Calculations on tetragonal Ag2CaGaS4 (I-42m) with r2SCAN meta-GGA yield a volume of the conventional unit cell (Z = 2) of 334.4 Å³.
Calculations on Cd2SSe (P-4m2) with MACE-MPA-0 (machine-learned potential) yield a volume of the conventional unit cell of 112.8 Å³ and a number of formula units Z of 1.
With vdW-DF-cx, we obtain for orthorhombic iridium diselenide (Pnma) a volume of the conventional unit cell (24 atoms) of 470.9 Å³.
With DFT (PBEsol), we obtain for trigonal CGeSn2 (P3m1) a volume of the conventional unit cell of 173.6 Å³ and a number of atoms in the cell of 8.
Calculations on tetragonal As2Fe8PbSb (I4mm) with DFT (PBEsol) yield a volume of the conventional unit cell of 341.9 Å³ and a number of atoms in the cell of 24.
With TM, we obtain for BeMgO2 (I-42d) a volume of the conventional unit cell (Z = 4) of 144.9 Å³.
Calculations on orthorhombic Al8Co3Cu2 (Cmmm) with r²SCAN+rVV10 yield a volume of the conventional unit cell (26 atoms) of 364.4 Å³.
With DFT (PBEsol), we obtain for orthorhombic Se10Ta3V (Amm2) a volume of the conventional unit cell (28 atoms) of 872.6 Å³.